Computed values

compound	space group	functional	remark	result
MgHgI2	R-3m	r2SCAN with spin–orbit coupling	-	valence spin splitting 0.00 meV; valence spin splitting coefficient α 0.00 eV Å; conduction spin splitting 0.00 meV; conduction spin splitting coefficient α 0.00 eV Å
CaIn/SiO₂	-	r2SCAN with HSE06 band edges	a learned potential made the glass; doubtful	hole barrier 6.237 eV
trigonal Ni₂MgLaAs₂	#164	r2SCAN meta-GGA	-	elastic constant (C11) 213 GPa; elastic constant (C12) 74.2 GPa; elastic constant (C13) 70.5 GPa; elastic constant (C33) 142 GPa; elastic constant (C44) 53.9 GPa; elastic constant (C14) 26.2 GPa
tetragonal Au₂CaGe₂	#139	r2SCAN meta-GGA	-	states at the Fermi level per eV per atom of its element (Ca 3d) 0.22; states at the Fermi level per eV per atom of its element (Au 5d) 0.099; states at the Fermi level per eV per atom of its element (Ge 4s) 0.045; states at the Fermi level per eV per atom of its element (Ge 4p) 0.33